Calculated properties

crystal & symmetry & functional & result \\
\hline
YScIn2N4 & Cm & optB88-vdW & unit cell volume (16 atoms) 211.8 Å³ \\
Si3As2S3 & Fm-3m & r2SCAN+rVV10 & unit cell volume (128 atoms) 3905 Å³ \\
SiGeN2O & P1 & MACE-MPA-0 (machine-learned potential) & unit cell volume 126.5 Å³; number of atoms in the cell 10; volume per atom 12.65 Å³ \\
BaCaSi & Pnma & r²SCAN & unit cell volume (12 atoms) 396.8 Å³ \\